monoclinic CdPdPt in C2/m, No. 12 by DFT (r2SCAN) => volume of the unit cell 195.8 Å³, number of formula units Z 4
ilmenite-type magnesium metastannate by MACE-MPA-0+D3(BJ) (machine-learned potential) => unit cell volume (hexagonal axes) 343.5 Å³, number of atoms in the cell 30, volume per atom 11.45 Å³
tetragonal SnZr2 in P4/nmm, No. 129 by DFT (r2SCAN) => unit cell volume (Z = 2) 138.2 Å³
rhombohedral InAlO3 in R3c, No. 161 by PET-OMat-S (machine-learned potential) => unit cell volume (hexagonal axes) 316.3 Å³, number of atoms in the cell 30
trigonal titanium dioxide (TiO2) in P3_121, No. 152 by DFT (r2SCAN) => cell volume 178.0 Å³, number of atoms in the cell 9
rhombohedral AlV3NbTa in R3m, No. 160 by hybrid DFT (HSE06) => volume of the conventional unit cell (hexagonal axes) 269.5 Å³, number of atoms in the cell 18, volume per atom 14.97 Å³
orthorhombic Au3Pd5 in Cmmm, No. 65 by DFT (r2SCAN) => cell volume 253.7 Å³, number of formula units Z 2
orthorhombic SnAu3 in Pmmn, No. 59 by DFT (PBEsol) => volume of the conventional unit cell 148.2 Å³, number of formula units Z 2, volume per atom 18.52 Å³